Simulation summary

HSE06 hybrid DFT run on TaCoPd6 (#187) (remark: doubtful: the run may have ended in a false, metastable or unconverged electronic or spin state) finished: density of states within about 0.2 eV of the Fermi level = 0.426 states/eV per atom, spin polarisation near the Fermi level = -44.97 %
r2SCAN meta-GGA run on Ti2Ag (#139), sodium atom occupying a silver lattice site (Na_Ag), 1 in 9 finished: substitution energy = 1.65 eV